First-principles data

Calculations on Ge1 Sn1 (No. 13) with PBE yield a cell volume V of 95.61 Å³ and a number of formula units Z of 2.
Calculations on Li5TlB4 (P-3m1) with r2SCAN yield a cell volume V of 137.5 Å³, a number of formula units Z of 1 and a volume per atom of 13.75 Å³.
With HSE06, we obtain for In1 Li1 Rh2 (No. 225) a cell volume V of 234.4 Å³, a number of atoms in the cell of 16 and a volume per atom of 14.65 Å³.
Calculations on rhombohedral Sb (No. 166) with PET-OMAD-S (machine-learned potential) yield a cell volume V (hexagonal axes, 6 atoms) of 178.6 Å³ and a volume per atom of 29.76 Å³.